Compound	Space group	Functional	Volume of the conventional unit cell [Å³]	Number of atoms in the cell
dihafnium selenide	Pnnm	r²SCAN	702.0	36